First-principles data

LaGa2Al4 in Cmmm by PBEsol -> unit cell volume 265.3 Å³, number of formula units Z 2, volume per atom 18.95 Å³
La8Pd2Se2S3O in C2/m by PBEsol -> cell volume V 793.2 Å³, number of formula units Z 2
NiSb2 in Pnnm by vdW-DF-C09 -> cell volume 126.2 Å³, number of formula units Z 2
Bi2FeAlO6 in P4/mmm by PBEsol (remark: doubtful) -> cell volume (Z = 1) 107.0 Å³